DFT results

| Crystal | Space group | Method | Result |
|---|---|---|---|
| Ca4Al6WO16 | I-43m | r2SCAN shifted to the HSE06 gap | onset of direct absorption at 10 per μm 6.45 eV; direct absorption at 589 nm 0.00 per μm; efficiency of an ideal solar cell 0.5 μm thick by direct absorption 0.0 % |
| BaEuInNbO6 | F-43m | r2SCAN shifted to the HSE06 gap | onset of direct absorption at 10 per μm 2.95 eV; direct absorption at 589 nm 0.00 per μm; efficiency of an ideal solar cell 0.5 μm thick by direct absorption 5.9 % |
| C₁₆H₁₂F₃NO₃ | P1̄, #2 | r2SCAN+rVV10 shifted to the HSE06 gap | onset of direct absorption at 10 per μm 3.08 eV; direct absorption at 589 nm 0.00 per μm; efficiency of an ideal solar cell 0.5 μm thick by direct absorption 4.6 % |
| Sr2InVO6 | Fm-3m | r2SCAN shifted to the HSE06 gap | onset of direct absorption at 10 per μm 3.58 eV; direct absorption at 589 nm 0.00 per μm; efficiency of an ideal solar cell 0.5 μm thick by direct absorption 2.4 % |
| Fr1 Rb1 Sb3 | Fmmm, #69 | r2SCAN+rVV10 shifted to the HSE06 gap | onset of direct absorption at 10 per μm 1.08 eV; efficiency of an ideal solar cell 0.5 μm thick by direct absorption 6.7 % |